Calculated properties

DFT (LDA) predicts that CuN2RbTi (space group P-4m2) (remark: doubtful: it includes the strain energy of another functional's geometry) has a formation enthalpy of -0.8 eV/atom.
DFT-r2SCAN predicts that MnSiW (space group Cmcm) has a formation enthalpy of -0.3 eV/atom.
DFT-HSE06 predicts that F6GePd (space group R-3) has a formation enthalpy of -2.1 eV/atom.
vdW-DF-cx gives BaGe2K2O12Te2 (space group P-3) a formation enthalpy of -1.7 eV/atom.
DFT-r2SCAN predicts that C2NTaZr2 (space group P-3m1) (remark: doubtful: it includes the strain energy of another functional's geometry) has a formation enthalpy of -1.3 eV/atom.
DFT-PBEsol gives Al2NiRh (space group P4/mmm) a formation enthalpy of -0.9 eV/atom.
DFT-r2SCAN predicts that BS3Y (space group Pna2_1) has a formation enthalpy of -1.4 eV/atom.
DFT-r2SCAN gives MoN3Rb3 (space group Cmcm) a formation enthalpy of 0.0 eV/atom.
DFT-r2SCAN predicts that B4EuMn (space group Cmmm) has a formation enthalpy of -0.4 eV/atom.
DFT-r2SCAN predicts that Cr2O8RbSc (space group P-3m1) has a formation enthalpy of -2.4 eV/atom.
vdW-DF-cx gives ClRhTe (space group P-3m1) a formation enthalpy of -0.5 eV/atom.
DFT-r2SCAN predicts that Ag3LiTe2 (space group Pc) has a formation enthalpy of -0.3 eV/atom.
DFT-r2SCAN predicts that F3Na11Te4 (space group Imm2) has a formation enthalpy of -1.6 eV/atom.
r2SCAN+U predicts that F6Mn5 (space group R-3m) has a formation enthalpy of -2.1 eV/atom.
DFT-r2SCAN gives Ra3Ir4Ge4 (space group I-43m) a formation enthalpy of -0.4 eV/atom.
PBE+U predicts that VReCl6 (space group Pnnm) has a formation enthalpy of -1.2 eV/atom.
DFT-PBE predicts that GaIr2Sc (space group I4/mmm) has a formation enthalpy of -0.8 eV/atom.
DFT-r2SCAN predicts that BC (space group F-43m) has a formation enthalpy of 0.5 eV/atom.
r2SCAN+U+rVV10 predicts that iron carbonate (space group C2/c) has a formation enthalpy of -1.6 eV/atom. When FeCO3 (siderite, R-3c) is measured, the formation enthalpy is -178.7 kcal/mol (298 K).
r2SCAN+rVV10 gives AgAs2LiTe4 (space group Cm) a formation enthalpy of -0.2 eV/atom.
DFT-r2SCAN gives Be3Se4Zn (space group P-43m) a formation enthalpy of -0.9 eV/atom.
DFT-PBE predicts that CPbSnTa (space group P3m1) has a formation enthalpy of 0.7 eV/atom.
DFT-r2SCAN gives Cu3Ga4O12Y (space group Im-3) a formation enthalpy of -1.8 eV/atom.
r2SCAN+rVV10 predicts that BrCaFTe (space group P4/nmm) has a formation enthalpy of -2.5 eV/atom.
DFT-r2SCAN gives CdGaBO4 (space group I-4) a formation enthalpy of -2.0 eV/atom.
r2SCAN+rVV10 gives MoTeO6 (space group R-3) a formation enthalpy of -1.5 eV/atom.
DFT-r2SCAN predicts that MoNbSi4 (space group P4/mmm) has a formation enthalpy of -0.4 eV/atom.
DFT-r2SCAN gives Br5Cs4IMg (space group Cc) a formation enthalpy of -1.9 eV/atom.
r2SCAN+D4 predicts that GeAsS (space group C2/m) has a formation enthalpy of -0.2 eV/atom.
PET-OMAD-S (machine-learned potential) gives LiPt7 (space group Fm-3m) a formation enthalpy of -0.2 eV/atom.
DFT-r2SCAN predicts that B2Ir5LaPb (space group R-3m) (no spin) has a formation enthalpy of -0.4 eV/atom.
DFT-r2SCAN gives BF6K3 (space group Fm-3m) a formation enthalpy of -2.8 eV/atom.